In2Bi2Ba3KO12 [R-3m]
functional: r²SCAN
volume: 15.1 Å³/atom

MnTlFrCl4 [P21/m]
functional: r2SCAN+U+rVV10
sizes of spin moments (with spin-orbit coupling, Mn): 4.28 μB